Calculated properties

With DFT (r2SCAN), we obtain for Ca₄Pd₂Ag₅ (P2/m) an energy above hull (E_hull) of 51 meV atom⁻¹, an energy of cohesion of 3.19 eV atom⁻¹, an electronic DOS g(EF) of 0.33 per eV per atom, a γ_bare of 8.5 mJ/(mol K²) and a crystal density of 6.03 g/cm³.